Computed values

Formula	Symmetry	Case	Functional	Remark	Result
Pb₄Cd₂S₃Se₃	C2/m	-	LDA	doubtful: it includes the strain energy of another functional's geometry	E_form -0.52 eV/atom
BeZn₃S₃Te	P3m1	-	r2SCAN+rVV10	-	E_form -0.84 eV/atom
hexagonal La2O3	P-3m1	interstitial Si	r2SCAN with HSE06 band edges	further charges may be stable	E_ZPL (hole capture, initial charge +2) 2.71 eV; reorganization energy for hole capture by the q = +2 defect 1.20 eV; avg. phonon energy (h⁺ capture at q = +2) 64 meV; lower-bound estimate of the Huang–Rhys parameter S for hole trapping in charge state +2 18.7; classical activation energy for non-radiative capture of a hole by the defect with charge +2 0.48 eV; photoluminescence peak energy for radiative recombination of a valence-band hole with the defect in charge state +2 1.51 eV
Y-Rh-Cu compound Y₂RhCu₂	C2/m	-	r2SCAN	-	incompressibility 86 GPa
ScTiN	P-6m2	-	r2SCAN	-	density ρ 4.252 g/cm3; mean nearest-neighbor separation 2.303 Å; lattice parameter along the a axis 3.062 Å; cell length c 10.28 Å; Ti-site bond distance averaged over the first neighbor shell 2.809 Å
Pd2Te	P63/mmc	-	r2SCAN+rVV10	-	E_form -0.25 eV/atom
magnesium sulfide (MgS)	R3m	-	r2SCAN	-	average frequency weighted by the Mg partial VDOS 260 1/cm; average frequency weighted by the S partial VDOS 238 1/cm
sodium lanthanum scandium selenide (Na₄LaSc₃Se₈)	R3̄m	-	r2SCAN shifted to the HSE06 gap	-	refractive index n (λ → ∞) 2.45; high-frequency dielectric constant ε_∞ 6.01; index of refraction at 589 nm 2.67; zero-frequency electronic birefringence Δn(0) 0.183; Δn(589 nm) 0.276; direct absorption onset at α = 1 μm⁻¹ 3.03 eV
Nb3WMo4	P4/mmm	-	HSE06	-	incompressibility 253 GPa
yttrium bismuth vanadium oxide (YBiV₂O₈)	I4̄m2	-	HSE06	-	high-frequency dielectric constant ε_∞ 4.41; n 2.10; birefringence 0.240; reflectivity below the band gap 0.126; electronic polarizability α_e 21.1 Å³ per formula unit
LuNb₀.₉Ta₀.₁O₄	C2/c	random alloy	r2SCAN	-	mixing energy 0.1 meV/atom; interaction parameter Ω 0.009 eV per shared site; density ρ 7.95 g/cm3; unit-cell volume increase over the Vegard value 0.0 %
Sc-Ga-Al compound Sc₃Ga₂Al₄	C2/m	-	r2SCAN	-	ε_2^inter(0.5 eV) 29; ε_2^inter(0.75 eV) 27; ε_2^inter(1 eV) 29; ε_2^inter(1.25 eV) 29; ε_2^inter(1.5 eV) 28; ε_2^inter(2 eV) 20
Mn5Co6Sb	Immm	-	r2SCAN	-	density of electronic states at ε_F 0.58 per eV per atom
LiTaSF4	Imm2	-	r2SCANh	-	average volume per atom 16.2 Å³/atom
Bi₃SBr₇	P3m1	-	r2SCAN with spin–orbit coupling	-	r2SCAN band gap with spin-orbit coupling 1.80 eV
Eu-Al compound EuAl₂	Fd3̄m	-	r2SCAN	-	L* (CIELAB colour) 79; CIELAB a* (+ red, − green) 1; yellowness (b*) -2; CIELAB chroma C* 2
titanium tantalum sulfide (TiTaS₃)	P2₁/m	-	r2SCAN	-	σ_abs/V for a small spherical nanoparticle in water at λ = 400–700 nm 17 μm²/μm³; σ_abs/V for a small spherical nanoparticle in water at λ = 700–1350 nm 10 μm²/μm³
zinc tantalum oxide (ZnTa₂O₆)	Imm2	-	r2SCAN	-	single-crystal elastic constant C11 406 GPa; single-crystal elastic constant C12 48.9 GPa; single-crystal elastic constant C13 177 GPa; single-crystal elastic constant C22 418 GPa; single-crystal elastic constant C23 82.5 GPa; single-crystal elastic constant C33 296 GPa
lanthanum nickel gallium silicide (La₂Ni₄GaSi)	P3̄m1	-	r2SCAN	-	partial DOS of La 5d states at E_F per eV and La atom 0.76; partial DOS of La 4f states at E_F per eV and La atom 0.084; partial DOS of Ni 3d states at E_F per eV and Ni atom 0.56; partial DOS of Ga 4s states at E_F per eV and Ga atom 0.031; partial DOS of Ga 4p states at E_F per eV and Ga atom 0.65; partial DOS of Si 3p states at E_F per eV and Si atom 0.48
Al₂GeSe	I4̄2d	+2% biaxial strain in the (001) plane	r2SCAN	-	lowest Γ-point phonon frequency excluding acoustic modes (imaginary reported as negative) 96.14 1/cm; average high-frequency dielectric constant 9.335; long-wavelength refractive index n_∞ averaged over polarisation directions 3.055
Mg2Cd2SeTe3	R3m	-	r2SCAN	-	lattice parameter along the a axis 4.517 Å; cell length c 44.27 Å
R-3m RbLuS2(10-14) on P63/mmc BaAgP(0001), fit 2	-	-	r2SCAN+rVV10 with HSE06 band edges	-	valence-band edge of RbLuS₂ above that of BaAgP -3.03 eV; conduction-band edge of RbLuS₂ above that of BaAgP -0.528 eV
Hf-Zr-Mo-Rh compound HfZrMoRh	P4mm	at 9 GPa	PBEsol	-	density of states N(E) averaged over approximately E_F ± 0.2 eV 0.806 states/eV per atom; average Fermi velocity 3.431 10⁵ m/s
La-Co-Ni compound La₄Co₃Ni	Pmm2	-	r2SCAN	-	La 5d electron count per atom (filled states) 2.3; La 5d-band center vs. E_F (occupied states) -1.71 eV; La 4f electron count per atom (filled states) 0.2; La 4f-band center vs. E_F (occupied states) -1.40 eV; Co 3d electron count per atom (filled states) 7.8; Co 3d-band center vs. E_F (occupied states) -2.04 eV